DFT results

With r2SCAN+rVV10, we obtain for rhombohedral silver tin telluride Ag4Sn2Te5 in R-3m, #166 a 11 component of the elastic stiffness tensor in Voigt notation of 60.4 GPa, a 12 component of the elastic stiffness tensor in Voigt notation of 42.4 GPa, a 13 component of the elastic stiffness tensor in Voigt notation of 40.2 GPa, a 33 component of the elastic stiffness tensor in Voigt notation of 80.9 GPa, a 44 component of the elastic stiffness tensor in Voigt notation of 6.0 GPa and a 14 component of the elastic stiffness tensor in Voigt notation of -1.4 GPa.

With DFT (r2SCAN), we obtain for 8H perovskite NaBa4Ru3O12 an antiferromagnetic-to-paramagnetic transition temperature of 224 K, a mean-field transition temperature TMF of 471 K, a θCW of -496 K, a magnon bandwidth W of 116 meV, a spin-wave velocity along the fastest direction of 24 km/s and a min. magnon speed of 16 km/s.